Computed values

AlIn2Sb3 (space group I-4m2, no. 119)
functional: r2SCAN+rVV10
highest phonon frequency: 316 cm-1
highest longitudinal phonon frequency at gamma: 316 cm-1
mean phonon frequency: 144 cm-1
Debye temperature of the mean phonon frequency: 276 K
widest phonon gap: 70 cm-1
zero point energy: 26.8 meV/atom

Be4BaLi2O6 (space group P4/ncc, no. 130)
functional: r²SCAN
highest phonon frequency: 999 cm-1
highest longitudinal phonon frequency at gamma: 999 cm-1
mean phonon frequency: 493 cm-1
Debye temperature of the mean phonon frequency: 946 K
widest phonon gap: 6 cm-1
zero point energy: 91.7 meV/atom

RhLaAs (space group I4_1md, no. 109)
functional: r²SCAN
highest phonon frequency: 245 cm-1
mean phonon frequency: 125 cm-1
Debye temperature of the mean phonon frequency: 240 K
widest phonon gap: 54 cm-1
zero point energy: 23.2 meV/atom
isochoric specific heat at 298 K: 0.228 J/(g K)

CaNi2FeP3O12 (space group Imma, no. 74)
functional: r2SCAN+U
highest phonon frequency: 1175 cm-1
highest longitudinal phonon frequency at gamma: 1167 cm-1
mean phonon frequency: 474 cm-1
Debye temperature of the mean phonon frequency: 910 K
widest phonon gap: 182 cm-1
zero point energy: 88.2 meV/atom

Rb3VO8C (space group Cm, no. 8)
functional: r²SCAN
highest phonon frequency: 1619 cm-1
highest longitudinal phonon frequency at gamma: 1619 cm-1
mean phonon frequency: 400 cm-1
Debye temperature of the mean phonon frequency: 768 K
widest phonon gap: 289 cm-1
zero point energy: 74.4 meV/atom

LiSi2B (space group P4_2/nmc, no. 137)
functional: r²SCAN
highest phonon frequency: 705 cm-1
mean phonon frequency: 395 cm-1
Debye temperature of the mean phonon frequency: 758 K
widest phonon gap: 129 cm-1
zero point energy: 73.5 meV/atom
isochoric specific heat at 298 K: 0.993 J/(g K)

MgCa2O3 (space group P-3m1, no. 164)
functional: r²SCAN
highest phonon frequency: 613 cm-1
highest longitudinal phonon frequency at gamma: 613 cm-1
mean phonon frequency: 318 cm-1
Debye temperature of the mean phonon frequency: 611 K
widest phonon gap: 0 cm-1
zero point energy: 59.2 meV/atom

AuOF (space group R-3, no. 148)
functional: r²SCAN
highest phonon frequency: 683 cm-1
highest longitudinal phonon frequency at gamma: 682 cm-1
mean phonon frequency: 324 cm-1
Debye temperature of the mean phonon frequency: 622 K
widest phonon gap: 180 cm-1
zero point energy: 60.3 meV/atom